DFT results

With r²SCAN, we obtain for NiCu14Au [Amm2] an E above hull of 27 meV/atom, a crystal binding energy relative to isolated atoms of 3.90 eV atom⁻¹, a density of states at the Fermi energy of 0.33 per eV per atom, a Sommerfeld constant without mass enhancement of 12.5 mJ/(mol K²), a calculated density of 10.07 g cm⁻³ and an energy of formation including the spin-orbit interaction of 0.012 eV atom⁻¹.

With r²SCAN, we obtain for ZrZnSb2 [P4/mmm] an E above hull of 150 meV/atom, a crystal binding energy relative to isolated atoms of 3.40 eV atom⁻¹, a density of states at the Fermi energy of 0.33 per eV per atom, a Sommerfeld constant without mass enhancement of 3.08 mJ/(mol K²), a calculated density of 7.59 g cm⁻³ and an energy of formation including the spin-orbit interaction of -0.333 eV atom⁻¹.

With r²SCAN, we obtain for monoclinic Hf2Ta4Ga3C3 [C2/c] an E above hull of 0.0 meV/atom, a crystal binding energy relative to isolated atoms of 7.03 eV atom⁻¹, a density of states at the Fermi energy of 0.26 per eV per atom, a Sommerfeld constant without mass enhancement of 7.3 mJ/(mol K²), a calculated density of 12.47 g cm⁻³ and an energy of formation including the spin-orbit interaction of -0.708 eV atom⁻¹.

With r2SCAN+rVV10, we obtain for monoclinic TlCePdSe3 [P2_1/m] an E above hull of 102 meV/atom, a crystal binding energy relative to isolated atoms of 4.29 eV atom⁻¹, a density of states at the Fermi energy of 0.27 per eV per atom, a Sommerfeld constant without mass enhancement of 3.78 mJ/(mol K²), a calculated density of 6.89 g cm⁻³ and an energy of formation including the spin-orbit interaction of -1.062 eV atom⁻¹.

With r²SCAN, we obtain for orthorhombic Cu2Ag4Au5 [Pbam] an E above hull of 22 meV/atom, a crystal binding energy relative to isolated atoms of 3.36 eV atom⁻¹, a density of states at the Fermi energy of 0.25 per eV per atom, a Sommerfeld constant without mass enhancement of 6.5 mJ/(mol K²), a calculated density of 14.12 g cm⁻³ and an energy of formation including the spin-orbit interaction of -0.050 eV atom⁻¹.

Calculations on TaZnGa2 [P4/mmm] with r²SCAN yield an E above hull of 116 meV/atom, a crystal binding energy relative to isolated atoms of 3.87 eV atom⁻¹, a density of states at the Fermi energy of 0.42 per eV per atom, a Sommerfeld constant without mass enhancement of 3.96 mJ/(mol K²), a calculated density of 10.48 g cm⁻³ and an energy of formation including the spin-orbit interaction of -0.089 eV atom⁻¹.

With r²SCAN, we obtain for orthorhombic Sr2Zn [Pnma] an E above hull of 44 meV/atom, a crystal binding energy relative to isolated atoms of 1.78 eV atom⁻¹, a density of states at the Fermi energy of 0.84 per eV per atom, a Sommerfeld constant without mass enhancement of 5.91 mJ/(mol K²) and a calculated density of 3.56 g cm⁻³.

Calculations on orthorhombic BaRh3BAs [Cmcm] with r²SCAN yield an E above hull of 82 meV/atom, a crystal binding energy relative to isolated atoms of 5.16 eV atom⁻¹, a density of states at the Fermi energy of 0.26 per eV per atom, a Sommerfeld constant without mass enhancement of 3.66 mJ/(mol K²) and a calculated density of 8.26 g cm⁻³.

Calculations on tetragonal Ca2Rh5InGa2 [P4/mbm] with r²SCAN yield an E above hull of 23 meV/atom, a crystal binding energy relative to isolated atoms of 4.57 eV atom⁻¹, a density of states at the Fermi energy of 0.39 per eV per atom, a Sommerfeld constant without mass enhancement of 9.1 mJ/(mol K²) and a calculated density of 8.24 g cm⁻³.

Calculations on hexagonal Sr2ZnSn3 [P6_3/mmc] with r²SCAN yield an E above hull of 0.0 meV/atom, a crystal binding energy relative to isolated atoms of 3.09 eV atom⁻¹, a density of states at the Fermi energy of 0.07 per eV per atom, a Sommerfeld constant without mass enhancement of 1.02 mJ/(mol K²), a calculated density of 5.42 g cm⁻³ and an energy of formation including the spin-orbit interaction of -0.617 eV atom⁻¹.

With r²SCAN, we obtain for hexagonal EuAuAs [P6_3/mmc] an E above hull of 0.0 meV/atom, a crystal binding energy relative to isolated atoms of 3.88 eV atom⁻¹, a density of states at the Fermi energy of 0.14 per eV per atom, a Sommerfeld constant without mass enhancement of 0.96 mJ/(mol K²), a calculated density of 9.92 g cm⁻³ and an energy of formation including the spin-orbit interaction of -1.065 eV atom⁻¹.

With r²SCAN, we obtain for orthorhombic WMoRuIr [Pmmm] an E above hull of 73 meV/atom, a crystal binding energy relative to isolated atoms of 6.89 eV atom⁻¹, a density of states at the Fermi energy of 0.74 per eV per atom, a Sommerfeld constant without mass enhancement of 7.00 mJ/(mol K²), a calculated density of 16.15 g cm⁻³ and an energy of formation including the spin-orbit interaction of -0.130 eV atom⁻¹.